## Ca2 Ir1 La1 O6 in P21/c
r2SCAN meta-GGA results
EFG tensor eigenvalue Vzz for Ca: -3.41 ×10²¹ V/m²
(Vxx − Vyy)/Vzz at the Ca site: 0.72
absolute value of the nuclear quadrupole coupling constant of calcium: 3.36 MHz
highest-frequency Ca NQR line: 0.681 MHz
EFG tensor eigenvalue Vzz for La: -16.0 ×10²¹ V/m²
(Vxx − Vyy)/Vzz at the La site: 0.53